First-principles data

compound & space group & case & theory & result \\
\hline
FeRhPd2 & Pmmn & - & r2SCAN & ΔH$_f$ -0.08 eV atom⁻¹ \\
CrCo3Ni & P-1 & - & r2SCAN & principal component of the electric field gradient at the chromium site 0.90 ×10²¹ V/m²; chromium electric field gradient (EFG) asymmetry parameter 0.33; magnitude of e²qQ/h at the Cr site 3.28 MHz; highest Cr NQR frequency 1.67 MHz; principal component of the electric field gradient at the nickel site -1.18 ×10²¹ V/m²; nickel electric field gradient (EFG) asymmetry parameter 0.12 \\
Bi$_2$GeSe$_4$ & R$\bar{3}$m, rhombohedral & - & r2SCAN+rVV10 and r2SCAN & electron Fröhlich parameter α$_e$ 0.742; electron polaron binding energy 11 meV; e⁻ polaron eff. mass 0.20 m₀; hole Fröhlich coupling constant 0.857; hole polaron binding energy 14 meV; effective mass of the hole polaron 0.31 m₀ \\
Li$_3$NbSe$_2$Te$_2$ & Cmm2, orthorhombic & - & PBEsol & lowest ω$_{opt}$(Γ) (< 0 if imaginary) 33.41 cm^-1 \\
hafnon (hafnium silicate) & - & +2% (110) biaxial strain & PBEsol & lowest ω$_{opt}$(Γ) (< 0 if imaginary) 141.6 cm^-1 \\
Sc$_8$Si$_3$Te$_4$Se & R$\bar{3}$m, rhombohedral & - & r2SCAN & lightness (L*) 68; redness (a*) 6; b* 1; C* 6 \\
Zn$_3$In$_2$S$_6$ & P3m1, trigonal & - & HSE06 + spin-orbit coupling & 600 K thermoelectric power (TEP) without doping -363 μV K⁻¹; 900 K thermoelectric power (TEP) without doping -219 μV K⁻¹ \\
LaYAg & I4mm & - & r2SCAN & volume magnetization μ$_{0M}$ 0.17 T; P(E$_F$) -3 % \\